Computed values

cubic MgAl₂O₄(100) on top of face-centered cubic Rh(100) / r2SCAN+rVV10 (remark: an idealized interface; this method failed its lab check) / inverse interface capacitance (electronic response only): 0.5 m²/F / additional equivalent oxide thickness (EOT) with clamped ions: 0.2 Å
La₃Rh₂Ga₄ (C2/m, #12) / DFT (r2SCAN) / n(Ga 4s) per atom summed over filled states: 1.2 / normalized first moment of the occupied Ga 4s projected density of states about E_F: -6.42 eV / n(Ga 4p) per atom summed over filled states: 2.0 / normalized first moment of the occupied Ga 4p projected density of states about E_F: -2.21 eV